Computed values

1. VPO4·2H2O (space group P21/c): r²SCAN+U shifted to the HSE06 gap static refractive index n(0) 1.65, high-frequency dielectric constant ε_∞ 2.72, refractive index at 589 nm 1.67, birefringence in the long-wavelength limit 0.017, birefringence at 589 nm 0.020, Abbe number (ν_d) 35
2. monoclinic rubidium magnesium indium phosphide RbMgInP2 (space group C2/m, No. 12): r²SCAN+rVV10 shifted to the HSE06 gap static refractive index n(0) 2.59, high-frequency dielectric constant ε_∞ 6.69, refractive index at 589 nm 2.99, birefringence in the long-wavelength limit 0.212, birefringence at 589 nm 0.388, photon energy hν at the 1 per micron onset of direct absorption 1.84 eV